{"compound": "orthorhombic RhPdGe2", "space_group": "Pmn21, no. 31", "method": "r2SCAN meta-GGA", "resistivity times mean free path along worst axis [×10⁻¹⁶ Ω m²]": 26.6}
{"compound": "Y2GaSb", "space_group": "Cmcm", "method": "r2SCAN+rVV10", "resistivity times mean free path along worst axis [×10⁻¹⁶ Ω m²]": 128}
{"compound": "rhombohedral Ca2Cu3Si", "space_group": "R-3m, no. 166", "method": "r2SCAN meta-GGA", "resistivity times mean free path along worst axis [×10⁻¹⁶ Ω m²]": 16.3}
{"compound": "orthorhombic YZr2", "space_group": "Cmcm, no. 63", "method": "r2SCAN meta-GGA", "resistivity times mean free path along worst axis [×10⁻¹⁶ Ω m²]": 23.7}
{"compound": "Rh2ZnB2", "space_group": "I4/mmm", "method": "r2SCAN meta-GGA", "resistivity times mean free path along worst axis [×10⁻¹⁶ Ω m²]": 50.8}
{"compound": "tetragonal Ba4PtAs", "space_group": "I4/mcm, no. 140", "method": "r2SCAN meta-GGA", "resistivity times mean free path along worst axis [×10⁻¹⁶ Ω m²]": 79.5, "spin polarisation of current [%]": -6}
{"compound": "HfNb", "space_group": "P4/nmm", "method": "r2SCAN meta-GGA", "resistivity times mean free path along worst axis [×10⁻¹⁶ Ω m²]": 12.7}
{"compound": "orthorhombic Ca2Ag5Ga5", "space_group": "Pmmm, no. 47", "method": "r2SCAN meta-GGA", "resistivity times mean free path along worst axis [×10⁻¹⁶ Ω m²]": 17.8}